Computed values

YN(100) [Fm3̄m] with a Ba₂OTe(001) [P4/nmm] overlayer, coincidence cell 2
functional: r2SCAN+rVV10
interfacial work of separation: 0.438 J m⁻²
minimum atom–atom distance between film and substrate: 3.13 Å
interface dipole potential: -0.332 eV